NpCl4 (neptunium tetrachloride) [#141] | r²SCAN+rVV10 | E above hull 0.0 meV atom⁻¹ | cohesive energy (E_coh) 4.21 eV atom⁻¹ | density 4.92 g/cc | formation energy with SOC -2.177 eV atom⁻¹ [measured: density 4.92 g/cm³, formation enthalpy -2.06 eV/atom (tetragonal, 298 K)]
Ga1 In3 Pd4 [#123] | r2SCAN meta-GGA | real part of the dielectric function at 633 nm -4.3 | absorptive part ε_2 of the complex permittivity for 633 nm light 7.5